DFT results

Formula	Symmetry	Theory	r2SCAN electron mean free path at 300 K, including any spin-orbit correction [nm]	ρph(300 K) from r2SCAN with any SOC correction [μΩ-cm]	ρ(300 K) for 8 nm × 8 nm wire (r2SCAN, SOC-corrected where applicable) [μΩ-cm]	Drude relaxation time at 300 K (r2SCAN, with any spin-orbit correction) [fs]	Ratio of worst-direction to best-direction resistivity in r2SCAN, after any SOC correction	r2SCAN electron-phonon resistivity at 300 K in the lowest-resistivity direction, including any SOC correction [μΩ-cm]
Ta2V3Mn	R-3m	the Boltzmann equation for a metal (on r²SCAN's electron-phonon coupling, with PBEsol's spin-orbit correction)	13.3	14.01	24.2	23.2	1.30	11.85